Formula; Symmetry; Theory; Superconducting temperature by isotropic Eliashberg theory [K]; expt.
strontium aluminum silicide (SrAl3Si); P4/mmm; isotropic Eliashberg theory in PBEsol; 2.0; -
Nb2B2C; R-3m; isotropic Eliashberg theory in PBEsol; 10.1; -
MgHg; Pm-3m; isotropic Eliashberg theory in PBEsol; 0.7; superconducting temperature 1.4 K (B2, CsCl type)
LaRhBi; F-43m; isotropic Eliashberg theory in PBEsol; 14.1; -
lithium palladium silicide (Li2PdSi); F-43m; isotropic Eliashberg theory in PBEsol; 0.6; -
CaBeSi; P-6m2; isotropic Eliashberg theory in PBEsol; 0.3; -
Li2RhIn intermetallic; F-43m; isotropic Eliashberg theory in PBEsol; 0.0; -
CaAg2Tl intermetallic; Pmma; isotropic Eliashberg theory in PBEsol; 0.1; -